Simulation summary

## Al8C3N4 (R-3m, No. 166)
DFT-r2SCAN results
cell volume V (hexagonal axes): 495.0 Å³
number of formula units Z: 3

## MgLi2SnSe4 (I-4, No. 82)
DFT-r2SCAN results
volume of the unit cell: 413.3 Å³
number of atoms in the cell: 16

## NbW3Te8 (P-6m2, No. 187)
rev-vdW-DF2 results
unit-cell volume: 311.7 Å³
number of atoms in the cell: 12

## TlAlAs2 (P4/mmm)
DFT-PBE results
unit cell volume (4 atoms): 91.30 Å³

## FeBiTe (P21/c)
LDA+U results
unit cell volume: 249.8 Å³
number of formula units Z: 4
volume per atom: 20.82 Å³

## AgMnInTe3 (Cm, No. 8)
r²SCAN+rVV10 results
unit-cell volume: 390.5 Å³
number of atoms in the cell: 12

## CaPb2Br6 (R-3m)
rVV10 results
unit-cell volume (hexagonal axes, Z = 3): 927.6 Å³
volume per atom: 34.35 Å³

## indium(II) selenide (InSe) (P6_3/mmc, No. 194)
DFT-PBEsol results
cell volume V: 98.71 Å³
number of formula units Z: 2
volume per atom: 24.68 Å³

## Y2Sc4Si6O21 (C2, No. 5)
DFT-r2SCAN results
volume of the unit cell (66 atoms): 788.7 Å³

## Mg4SiSn (P4/mmm, No. 123)
PET-OMAD-S (machine-learned potential) results
volume of the unit cell: 139.3 Å³
number of atoms in the cell: 6

## Y3Lu5O4 (C2, No. 5)
HSEsol results
unit-cell volume (24 atoms): 445.9 Å³

## Y5RuRh2 (Pbam, No. 55)
DFT-r2SCAN results
conventional cell volume: 381.6 Å³
number of formula units Z: 2

## AgCu3Al3 (I4mm)
r²SCAN+SOC results
conventional cell volume (14 atoms): 191.9 Å³
volume per atom: 13.70 Å³

## LaFe12B6 (R-3m, No. 166)
DFT-r2SCAN results
cell volume (hexagonal axes): 610.5 Å³
number of formula units Z: 3

## Fr3BiO4 (P-1, No. 2)
r²SCAN+rVV10 results
volume of the unit cell (Z = 2): 399.8 Å³
volume per atom: 24.99 Å³

## α-quartz-type GaAsO4 (P3121)
DFT-HSE06 results
unit-cell volume: 257.8 Å³
number of formula units Z: 3

## CoAuSn8 (C222, No. 21)
DFT-PBEsol results
unit cell volume: 463.3 Å³
number of atoms in the cell: 20
volume per atom: 23.17 Å³

## Zr2TaRu6Al3 (Cmmm, No. 65)
DFT-r2SCAN results
unit cell volume (Z = 2): 361.7 Å³
volume per atom: 15.07 Å³

## Ba2NiGe3 (P6/mmm)
DFT-r2SCAN results
volume of the unit cell (Z = 2): 314.4 Å³

## fergusonite ytterbium orthotantalate (C2/c, No. 15)
DFT-r2SCAN results
cell volume V (Z = 4): 285.6 Å³

## WMo (P4/mmm, No. 123)
RPBE results
unit cell volume: 97.26 Å³
number of formula units Z: 3

## Sn2Si3 (C2/m, No. 12)
DFT-PBEsol results
cell volume: 501.4 Å³
number of atoms in the cell: 20

## AgGaSnSe4 (I-4, No. 82)
DFT-r2SCAN results
unit cell volume (Z = 2): 385.0 Å³

## L21 MnNi2Si
DFT-PBEsol results
cell volume: 177.6 Å³
number of formula units Z: 4
volume per atom: 11.10 Å³

## Hf9Al8B12 (P-3m1, No. 164)
DFT-r2SCAN results
cell volume V: 374.1 Å³
number of atoms in the cell: 29
volume per atom: 12.90 Å³

## In6TeS3Se2 (Cm, No. 8)
PET-OMAD-S+D3(BJ) (machine-learned potential) results
unit cell volume (24 atoms): 646.8 Å³
volume per atom: 26.95 Å³

## Sc2GaC (R3m)
rMS-RPBEl results
volume of the unit cell (hexagonal axes, 12 atoms): 210.8 Å³
volume per atom: 17.57 Å³

## Cs2PdBi2 (Cmcm, No. 63)
PET-OMat-S (machine-learned potential) results
conventional cell volume (20 atoms): 869.1 Å³

## Ti3CN2 (Immm, No. 71)
MACE-MPA-0 (machine-learned potential) results
unit cell volume (12 atoms): 116.1 Å³

## Hf2GeSiO8 (C2/m, No. 12)
BEEF-vdW results
unit-cell volume: 259.9 Å³
number of formula units Z: 2
volume per atom: 10.83 Å³

## A-type yttrium(III) oxide (P-3m1, No. 164)
DFT (LDA) results
unit cell volume (5 atoms): 64.39 Å³
volume per atom: 12.88 Å³

## Co6Ga2Se7S2 (F222, No. 22)
DFT-r2SCAN results
cell volume V (Z = 4): 1454 Å³